P63/mmc Hf(0001) on P-3m1 CaMg2Bi2(0001) by r²SCAN+rVV10 with HSE06 band edges (remark: this method failed a lab check: a barrier's change between two metals on one substrate) => electron barrier 0.42 eV
interface between In(101) and Sc2Si2O7(110) by r²SCAN+rVV10 with HSE06 band edges => electron barrier 1.58 eV
interface between Bi(0001) and Li2O(110) by r²SCAN+rVV10 with HSE06 band edges => electron barrier 4.08 eV
Eu on 3C-SiC(001) by r²SCAN with HSE06 band edges (remark: this method failed its lab check) => electron barrier 0.58 eV, hole barrier 1.64 eV
PtSi/InGaP2(110) Schottky contact by r²SCAN with HSE06 band edges (remark: this method failed a lab check: a barrier's change between two contacts on one III–V crystal; this method failed a lab check: a barrier's change between two nitrides or other such compounds on Si or Ge) => electron barrier 0.88 eV, hole barrier 0.85 eV
CoAl on diamond(111) by r²SCAN with HSE06 band edges (remark: this method failed its lab check) => electron barrier 4.45 eV, hole barrier 0.85 eV
Y2C(10-14) contact to MgGeP2(101) by r²SCAN+rVV10 with HSE06 band edges (remark: this method failed a lab check: a barrier's change between two metals on one substrate) => electron barrier 0.60 eV, hole barrier 1.48 eV
Sb/AlN(0001) Schottky contact by r²SCAN with HSE06 band edges (remark: this method failed its lab check) => electron barrier 2.52 eV, hole barrier 3.08 eV
LaZn on 4H-SiC(0001) by r²SCAN with HSE06 band edges (remark: this method failed its lab check) => electron barrier 1.30 eV, hole barrier 1.84 eV
R-3m Sb(0001) on Fd-3m Si(100), fit 4 by r²SCAN+rVV10 with HSE06 band edges (remark: this method failed a lab check: a barrier's change between two metals on one substrate) => electron barrier 0.420 eV, hole barrier 0.695 eV [expt.: Sb on Si: Schottky barrier for electrons = 0.3 eV (100 to 200 K, n-type, polycrystalline contact, (111) and (100) faces, C-V), Schottky barrier for holes = 0.19 eV ((100) face, p-type Si, core-level photoemission)]
NiGe/InP(100) Schottky contact by r²SCAN with HSE06 band edges (remark: this method failed a lab check: a barrier's change between two contacts on one III–V crystal; this method failed a lab check: a barrier's change between two nitrides or other such compounds on Si or Ge) => electron barrier 0.30 eV, hole barrier 1.04 eV
interface between Hf0.9La0.1O1.95 and 4H-SiC by r²SCAN with hybrid band edges (remark: a learned potential made the glass; this method failed a lab check: barrier for electrons) => electron barrier 0.77 eV